Calculated properties

PtRh<sub>3</sub>La<sub>2</sub>P<sub>4</sub> in P-4m2 | DFT (r2SCAN) | net magnetic moment: 0.00 μB per atom